DFT results

CrNi2Ir [P4/mmm]
functional: DFT-r2SCAN
absorption cross section per unit volume of a small sphere in water from 400 to 700 nm: 7.8 μm²/μm³
absorption cross section per unit volume of a small sphere in water from 700 to 1350 nm: 3.4 μm²/μm³

YCu2Al4 [Pnma]
functional: DFT-r2SCAN
absorption cross section per unit volume of a small sphere in water from 400 to 700 nm: 9.3 μm²/μm³
absorption cross section per unit volume of a small sphere in water from 700 to 1350 nm: 5.0 μm²/μm³

Th2Hg3Sn3 [Pmmm]
functional: DFT-r2SCAN
absorption cross section per unit volume of a small sphere in water from 400 to 700 nm: 19 μm²/μm³
absorption cross section per unit volume of a small sphere in water from 700 to 1350 nm: 3.7 μm²/μm³

Sc2MgZn3 [P-3m1]
functional: DFT-r2SCAN
absorption cross section per unit volume of a small sphere in water from 400 to 700 nm: 17 μm²/μm³
absorption cross section per unit volume of a small sphere in water from 700 to 1350 nm: 7.8 μm²/μm³

Y6AuS5 [C2/m]
functional: DFT-r2SCAN
absorption cross section per unit volume of a small sphere in water from 400 to 700 nm: 41 μm²/μm³
absorption cross section per unit volume of a small sphere in water from 700 to 1350 nm: 5.7 μm²/μm³

YMgAg [Pnma]
functional: DFT-r2SCAN
absorption cross section per unit volume of a small sphere in water from 400 to 700 nm: 28 μm²/μm³
absorption cross section per unit volume of a small sphere in water from 700 to 1350 nm: 4.5 μm²/μm³

Rh2AgZn3 [P4/mmm]
functional: DFT-r2SCAN
absorption cross section per unit volume of a small sphere in water from 400 to 700 nm: 20 μm²/μm³
absorption cross section per unit volume of a small sphere in water from 700 to 1350 nm: 5.9 μm²/μm³

Ba2Rh3AgSn4 [P-4m2]
functional: DFT-r2SCAN
absorption cross section per unit volume of a small sphere in water from 400 to 700 nm: 30 μm²/μm³
absorption cross section per unit volume of a small sphere in water from 700 to 1350 nm: 6.6 μm²/μm³

Mg3Al5 [P63/mmc]
functional: DFT-r2SCAN
absorption cross section per unit volume of a small sphere in water from 400 to 700 nm: 5.5 μm²/μm³
absorption cross section per unit volume of a small sphere in water from 700 to 1350 nm: 1.4 μm²/μm³

Gd2In [P63/mmc]
functional: DFT-r2SCAN
absorption cross section per unit volume of a small sphere in water from 400 to 700 nm: 18 μm²/μm³
absorption cross section per unit volume of a small sphere in water from 700 to 1350 nm: 6.0 μm²/μm³

Sr2AuAl6Si4 [R-3m]
functional: DFT-r2SCAN
absorption cross section per unit volume of a small sphere in water from 400 to 700 nm: 7.7 μm²/μm³
absorption cross section per unit volume of a small sphere in water from 700 to 1350 nm: 4.0 μm²/μm³

Y6Sb5Se [C2/m]
functional: r2SCAN+rVV10
absorption cross section per unit volume of a small sphere in water from 400 to 700 nm: 12 μm²/μm³
absorption cross section per unit volume of a small sphere in water from 700 to 1350 nm: 3.9 μm²/μm³

Rh6Zn5Si [Immm]
functional: DFT-r2SCAN
absorption cross section per unit volume of a small sphere in water from 400 to 700 nm: 18 μm²/μm³
absorption cross section per unit volume of a small sphere in water from 700 to 1350 nm: 7.8 μm²/μm³

Sc3Ir2In [P4/mmm]
functional: DFT-r2SCAN
absorption cross section per unit volume of a small sphere in water from 400 to 700 nm: 16 μm²/μm³
absorption cross section per unit volume of a small sphere in water from 700 to 1350 nm: 4.4 μm²/μm³

Zr2MnFe3 [P63/mmc]
functional: DFT-r2SCAN
absorption cross section per unit volume of a small sphere in water from 400 to 700 nm: 12 μm²/μm³
absorption cross section per unit volume of a small sphere in water from 700 to 1350 nm: 3.8 μm²/μm³

NiCuZnAl [P4mm]
functional: DFT-r2SCAN
absorption cross section per unit volume of a small sphere in water from 400 to 700 nm: 23 μm²/μm³
absorption cross section per unit volume of a small sphere in water from 700 to 1350 nm: 3.7 μm²/μm³